Calculated properties

formula; space group; functional; result
hexagonal Re1 Te4 W1; P-6m2, no. 187; rev-vdW-DF2; "cell volume V 153.7 Å³; number of atoms in the cell 6; volume per atom 25.62 Å³"
tetragonal Gd3 N6 V2; I4/mmm, no. 139; r2SCAN; cell volume V (Z = 2) 275.0 Å³